Calculated properties

* Ca2SiO3Cl2 (space group I4/m): r2SCAN + spin-orbit coupling spin splitting of the valence band 0.00 meV, linear spin-splitting coefficient for holes 0.00 eV Å, conduction band spin-splitting energy 0.00 meV, spin-splitting coefficient αCB 0.00 eV Å
* Mg12RhZn6 (space group R-3): r2SCAN resistivity–mean free path product along the worst axis 21.4 ×10⁻¹⁶ Ω m²